DFT results

compound  functional  cell volume [Å³]  number of formula units Z  volume per atom [Å³]
bazirite (BaZrSi3O9)  MACE-MPA-0 (machine-learned potential)  416.7  2  14.88